Q: What does DFT (PBEsol) give for SrMg₂P₂O₈ [P-3]?
A: The bulk modulus B is 80 GPa.

Q: What does RPBE give for Rb₂CuVS₄ (rubidium copper vanadium sulfide) [Fddd]?
A: The formation energy is -1.0 eV atom⁻¹.